EV93 gives tetragonal PrFeSi (space group P4/nmm, tetragonal) a total spin moment of 0.01 μB/formula unit. r2SCAN+rVV10 predicts that monoclinic InTaOCl₄ (space group C2, monoclinic) has a total spin moment of 0.00 μB/formula unit. r2SCAN predicts that orthorhombic MgNi₃O₆ (space group Cmmm, orthorhombic) has a total spin moment of 0.00 μB/formula unit. r2SCAN gives tetragonal Nd₃Si₆N₁₁ (space group P4bm, tetragonal) (remark: 4f moments left out) a total spin moment of 0.00 μB/formula unit.